Crystal  Space group  Method  Average sound velocity v_m [km s⁻¹]  max. P-wave velocity V_P over all directions [km s⁻¹]  Slowest speed of sound in any crystal direction [km s⁻¹]  Longitudinal acoustic impedance of the polycrystalline aggregate [MRayl]  Cahill–Watson–Pohl κ_L,min at T = 300 K [W m⁻¹ K⁻¹]
Lu4Hf3O12  P-1, no. 2  r2SCAN  3.22  5.83  2.34  54.2  1.02